At the r2SCAN level, Mn3Ag [Cmcm] shows a crystallographic density Dx of 7.16 g/cm^3, an E_coh per atom of 3.06 eV/atom and a Fermi-level density of states of 0.58 per eV per atom.

According to r²SCAN+rVV10, melt-quenched amorphous Se0.82Ge0.18 (remark: a learned potential made the glass) has a mass density ρm of 4.20 g/cm^3.

At the r2SCAN level, Zn3InGaN4 [P63cm] shows a crystallographic density Dx of 6.48 g/cm^3, a ΔE vs. competing phases of 51 meV atom⁻¹ and an E_coh per atom of 3.33 eV/atom.

At the r2SCAN level, Mo2O3F [P21] shows a crystallographic density Dx of 6.18 g/cm^3, a ΔE vs. competing phases of 57 meV atom⁻¹ and an E_coh per atom of 5.55 eV/atom.

At the r2SCAN level, Sc2WRe5N12 [Amm2] shows a crystallographic density Dx of 10.01 g/cm^3, an E_coh per atom of 6.23 eV/atom and a Fermi-level density of states of 0.09 per eV per atom.

According to r2SCAN, La2NiSnO6 [P21/c] has a crystallographic density Dx of 7.09 g/cm^3, a ΔE vs. competing phases of 6 meV atom⁻¹ and an E_coh per atom of 5.96 eV/atom.

At the r²SCAN+rVV10 level, amorphous Al61B16Zr14Ca9 oxide (remark: a learned potential made the glass) shows a dens. of 3.339 g/cm^3, an E of 115.494 GPa, an average number of nearest neighbors per cation of 4.657, a mean bond length of 1.887 angstrom and a formation energy per atom of -3.189 eV/atom.

According to r²SCAN+rVV10, Pb7SnTe8 [Fm-3m] has a crystallographic density Dx of 7.93 g/cm^3, a ΔE vs. competing phases of 2 meV atom⁻¹ and an E_coh per atom of 3.29 eV/atom.

According to r2SCAN, TiCo7 [Fm-3m] has a crystallographic density Dx of 8.44 g/cm^3, an E_coh per atom of 4.77 eV/atom and a Fermi-level density of states of 0.49 per eV per atom.

At the PBEsol level, Rb2CsNbS4 [I-42m] shows a crystallographic density Dx of 2.721 g/cm^3, an average nearest-neighbor distance ⟨dNN⟩ of 2.659 angstrom, a lattice parameter along the a axis of 7.316 angstrom, a c lattice constant of 11.97 angstrom and a mean distance between the S site and its first-shell neighbors of 2.277 angstrom.

According to r2SCAN, GaSiO2(BO3) [P21/c] has a crystallographic density Dx of 3.04 g/cm^3, a ΔE vs. competing phases of 79 meV atom⁻¹ and an E_coh per atom of 6.01 eV/atom.

At the r2SCAN level, Al7C [R-3] shows a crystallographic density Dx of 2.81 g/cm^3, a ΔE vs. competing phases of 129 meV atom⁻¹, an E_coh per atom of 4.03 eV/atom and a Fermi-level density of states of 0.29 per eV per atom.

According to r2SCAN, MnP-type PtGe [Pnma] has a crystallographic density Dx of 13.54 g/cm^3, a ΔE vs. competing phases of -32 meV atom⁻¹, an E_coh per atom of 5.25 eV/atom and a Fermi-level density of states of 0.24 per eV per atom.

According to r²SCAN+rVV10, HfMoTc [Cmcm] has a crystallographic density Dx of 12.45 g/cm^3, a ΔE vs. competing phases of 4 meV atom⁻¹, an E_coh per atom of 6.81 eV/atom and a Fermi-level density of states of 0.42 per eV per atom.

According to r²SCAN+rVV10, melt-quenched amorphous silicon magnesium oxynitride (Si0.85Mg0.15O0.74N0.74) (remark: a learned potential made the glass) has a dens. of 2.772 g/cm^3, an E of 157 GPa, an average number of nearest neighbors per cation of 4.15, a mean bond length of 1.774 angstrom and a formation energy per atom of -1.94 eV/atom.

At the r2SCAN level, RbHgO [I4/mmm] shows a crystallographic density Dx of 6.07 g/cm^3 and an E_coh per atom of 2.26 eV/atom.